[r²SCAN] BaF6Zn2 (space group #162): volume of the conventional unit cell (Z = 1) = 139.0 Å³
[PET-OMat-S (machine-learned potential)] GaIrSc (space group #189): volume of the unit cell (9 atoms) = 156.0 Å³
[r²SCAN] Ca2SSe (space group #166): unit-cell volume (hexagonal axes) = 294.9 Å³, number of atoms in the cell = 12
[r²SCAN] Mg6RhAg (space group I4/mmm): unit-cell volume = 306.7 Å³, number of formula units Z = 2